DFT results

When SnZnAu2Mg in P3m1 is calculated with DFT (r2SCAN), the unit-cell volume is 99.43 Å³, the number of atoms in the cell is 5 and the volume per atom is 19.89 Å³.
We ran BEEF-vdW on L12 AgPt3 in Pm-3m and found that its unit cell volume (Z = 1) is 65.45 Å³.
When Pt3V2 in I4/mmm is calculated with r2SCAN+D4, the unit cell volume is 142.9 Å³, the number of formula units Z is 2 and the volume per atom is 14.29 Å³.
When ZnKAsO4 in C2 is calculated with DFT-PBEsol, the cell volume (14 atoms) is 239.9 Å³.
We ran r2SCAN+SOC on rock-salt scandium arsenide in Fm-3m and found that its unit cell volume is 164.1 Å³ and its number of formula units Z is 4.
When AgCu3S5 in R3m is calculated with r2SCAN+rVV10, the unit cell volume (hexagonal axes) is 508.1 Å³ and the number of formula units Z is 3.
We ran r2SCAN+rVV10 on Al5Cu3NiCo in P4mm and found that its conventional cell volume is 122.7 Å³ and its number of formula units Z is 1.
When Sc3P2Se in P63/mmc is calculated with DFT (r2SCAN), the unit-cell volume is 232.4 Å³, the number of atoms in the cell is 12 and the volume per atom is 19.37 Å³.
When Ga3Rh4Nb in C2/m is calculated with DFT (r2SCAN), the volume of the unit cell (32 atoms) is 456.3 Å³.
We ran TPSS on Cs2MgTiTe4 in I-42m and found that its cell volume (Z = 2) is 628.4 Å³.
We ran DFT (r2SCAN) on hexagonal silver nickelate in P63/mmc and found that its unit cell volume (Z = 2) is 90.48 Å³.
When ordered Hg0.5Cd0.5Se in P3m1 is calculated with Stillinger-Weber (force field), the volume of the unit cell (4 atoms) is 111.7 Å³.